Crystal	Space group	System	Theory	a-axis lattice thermal conductivity of a single 100 nm grain [W m⁻¹ K⁻¹]	κL along b in a single 100 nm grain [W m⁻¹ K⁻¹]	Lattice thermal conductivity along the c axis within a single 100 nm grain [W m⁻¹ K⁻¹]
1T-Gd2CCl2	P-3m1	temp. 300 K	r2SCAN+rVV10	5.6	5.6	0.54
tetragonal MgInGaS4	I-4	temp. 600 K	r²SCAN	2.3	2.3	2.6